First-principles data

Calculations on calcium ruthenium trioxide (CaRuO3) (R-3c) with DFT-r2SCAN yield a formation enthalpy of -2.05 eV per atom.
Calculations on TaGa2Al (I-4m2) with DFT-r2SCAN yield a formation enthalpy of -0.29 eV per atom.
Calculations on HfTiBr6 (Fm-3m) with DFT-r2SCAN (remark: not the ground state) yield a formation enthalpy of -1.47 eV per atom.
With r2SCAN+rVV10, we obtain for a random alloy of Pb0.109Mg0.891S (Fm-3m) a formation enthalpy of -1.54 eV per atom.
Calculations on InCrSe3 (P2_1/m) with r2SCAN+rVV10 yield a formation enthalpy of -0.71 eV per atom.
Calculations on Rb3KPt3Si12P8 (Pm-3n) with DFT-r2SCAN yield a formation enthalpy of -0.28 eV per atom.
With DFT-r2SCAN, we obtain for rock salt zirconium(IV) carbide a formation enthalpy of -1.00 eV per atom. Experimentally, it has a formation enthalpy of -188 kJ/mol (298 K).
With RPA@r2SCAN, we obtain for B2PSb (Pmc21) a formation enthalpy of -0.03 eV per atom.
Calculations on Ba2NdWO6 (C2/m) with r2SCAN+U yield a formation enthalpy of -3.06 eV per atom.
Calculations on ZnB4Sb3 (P1) with r2SCAN+rVV10 yield a formation enthalpy of 0.05 eV per atom.
Calculations on Ti2N2BrF (P4/nmm) with r2SCAN+rVV10 yield a formation enthalpy of -2.06 eV per atom.
Calculations on MgPd2Ag (P4/mmm) with r2SCAN+D3(BJ) yield a formation enthalpy of -0.45 eV per atom.
With DFT-r2SCAN, we obtain for SrCu2Zn (Pmmn) a formation enthalpy of -0.14 eV per atom.
Calculations on K3LaSb2Te6 (C2/m) with r2SCAN+rVV10 yield a formation enthalpy of -0.98 eV per atom.
With r2SCAN+U, we obtain for RbFePaO4 (Imma) a formation enthalpy of -2.64 eV per atom.
With DFT-r2SCAN, we obtain for Fe3Ni20B6 (Fm-3m) a formation enthalpy of -0.23 eV per atom.